First-principles data

r2SCAN meta-GGA gives Pr2Mo4O15 (space group No. 2) an elastic constant C44 of 16.9 GPa, an elastic constant C55 of 13.7 GPa, an elastic constant C66 of 22.6 GPa, an elastic constant C14 of -2.4 GPa, an elastic constant C15 of 11.4 GPa and an elastic constant C16 of -7.8 GPa.
r2SCAN shifted to the HSE06 gap gives Ba5Ti2N6 (space group No. 2) a refractive index n (λ → ∞) of 2.50, an electronic part of the relative permittivity (εel) of 6.26, an index of refraction n for 589 nm light of 2.71, a long-wavelength refractive-index anisotropy of 0.075, an optical anisotropy Δn (589 nm) of 0.091 and a direct-transition absorption onset at α = 1 × 10⁴ cm⁻¹ of 2.61 eV.
PBE0 predicts that the Hf_Si–C_N pair in β-silicon nitride has a (+/0) donor level above the valence band of 1.63 eV and a (0/−) acceptor level above the valence band of 2.18 eV.
r2SCAN+D3(BJ) gives Sn2S3Se (space group C2/m) (+1% biaxial strain in the (001) plane) a longest Sn–X distance (X = first-shell neighbor) of 2.690 Å and a lattice strain perpendicular to the (001) planes of -0.673 %.
r2SCAN meta-GGA gives Ba2OsH6 (space group No. 225) a phonon free energy at 50 K of 135 meV/atom, a phonon free energy at 100 K of 132 meV/atom, a phonon free energy at 200 K of 122 meV/atom, a phonon free energy at 298 K of 106 meV/atom, a phonon free energy at 600 K of 34 meV/atom and a phonon free energy at 1000 K of -106 meV/atom.
r2SCAN meta-GGA predicts that SrAg2P4O12 (space group P4/nbm) has a volume per atom of 13.3 Å³ per atom.
r2SCAN+rVV10 gives Ba3CeTh2As6 (space group No. 12) a zz component of the Th electric-field-gradient tensor in its principal axis system of 8.20 ×10²¹ V/m², a thorium electric field gradient (EFG) asymmetry parameter of 0.01, a magnitude of CQ(Th) of 617 MHz and a Th NQR frequency ν_NQR (highest line) of 185 MHz.
r2SCAN meta-GGA gives CsRb2BO3 (space group No. 59) a computed minimum direct band gap of 3.12 eV.